Crystal	Space group	Theory	Result
BiCl$_3$	#63	r²SCAN+D4	conventional cell volume 406.4 Å³; number of atoms in the cell 16; volume per atom 25.40 Å³
tetragonal perovskite BaTiO$_3$	-	SevenNet-0+D3(BJ) (machine-learned potential)	unit-cell volume 65.56 Å³; number of formula units Z 1
Cu$_2$Al$_3$	#164	r2SCAN	conventional cell volume 72.68 Å³; number of atoms in the cell 5
KZn2(BO3)Br2	R32	r2SCAN	unit cell volume (hexagonal axes) 605.9 Å³; number of atoms in the cell 27; volume per atom 22.44 Å³
ordered Al$_{1.5}$Ga$_{0.5}$O$_3$	#146	PBEsol	unit-cell volume (hexagonal axes) 265.1 Å³; number of atoms in the cell 30
SnGe$_2$Sb$_3$	#12	optB86b-vdW	conventional cell volume (Z = 4) 717.6 Å³
BaPb$_2$As$_2$	#166	vdW-DF3-opt2	cell volume (hexagonal axes, 15 atoms) 478.5 Å³; volume per atom 31.90 Å³
Li$_6$CSe	#187	PBEsol	unit-cell volume (8 atoms) 107.5 Å³
Mn3CrF10	P-1	PBE	unit cell volume (14 atoms) 191.1 Å³; volume per atom 13.65 Å³
SrAg$_2$Sn$_2$	#139	r²SCAN+rVV10	volume of the unit cell (Z = 2) 252.0 Å³
Sc$_4$GaC$_2$Bi	#187	r²SCAN+D3(BJ)	unit-cell volume (8 atoms) 141.7 Å³
In$_2$B$_2$PSb$_3$	#160	r2SCAN	volume of the conventional unit cell (hexagonal axes) 1129 Å³; number of formula units Z 6